Simulation summary

Task: estimate the r²SCAN+rVV10 result for BiGeRuO₆ (space group P312).
Answer: maximum local moment m_max 1.49 μ_B, saturation magnetisation μ_0M_s 0.00 T and FM stabilisation energy against the most favourable competing order -59.6 meV per magnetic atom

Q: What does r²SCAN+U+rVV10 give for CuSb6O8(SO4)2 (space group P-1) (remark: the magnetic order is undecided)?
A: The maximum local moment m_max is 0.70 μ_B, the saturation magnetisation μ_0M_s is 0.03 T and the FM stabilisation energy against the most favourable competing order is -1 meV per magnetic atom.

Q: What does r2SCAN give for Y₂BeSi₂ (space group Amm2)?
A: The maximum local moment m_max is 0.08 μ_B, the saturation magnetisation μ_0M_s is 0.03 T, the magnitude of the spin polarisation of the Fermi-level density of states is 8 % and the FM stabilisation energy against the most favourable competing order is 13.6 meV per magnetic atom.

Task: estimate the r2SCAN result for YTaGe (space group P4/nmm).
Answer: maximum local moment m_max 0.22 μ_B, saturation magnetisation μ_0M_s 0.12 T, magnitude of the spin polarisation of the Fermi-level density of states 31 % and FM stabilisation energy against the most favourable competing order 10 meV per magnetic atom

Task: estimate the r²SCAN+rVV10 result for Mn2HgSn (space group P4/mmm).
Answer: maximum local moment m_max 4.07 μ_B, saturation magnetisation μ_0M_s 0.00 T, magnitude of the spin polarisation of the Fermi-level density of states 0.00 % and FM stabilisation energy against the most favourable competing order -80.1 meV per magnetic atom

Task: estimate the r2SCAN result for Fe₃CoAl₄ (space group P4/mmm).
Answer: maximum local moment m_max 2.19 μ_B, saturation magnetisation μ_0M_s 0.00 T, magnitude of the spin polarisation of the Fermi-level density of states 0.00 % and FM stabilisation energy against the most favourable competing order -47 meV per magnetic atom

Task: estimate the r2SCAN result for CoPt₂Al₄ (space group R3̄m).
Answer: maximum local moment m_max 0.90 μ_B, saturation magnetisation μ_0M_s 0.00 T, magnitude of the spin polarisation of the Fermi-level density of states 0.00 % and FM stabilisation energy against the most favourable competing order -25 meV per magnetic atom

Task: estimate the r2SCAN result for La₁₇MnSn₆O₃₆ (space group P1) (remark: the magnetic order is undecided).
Answer: maximum local moment m_max 3.98 μ_B, saturation magnetisation μ_0M_s 0.05 T and FM stabilisation energy against the most favourable competing order 0.0 meV per magnetic atom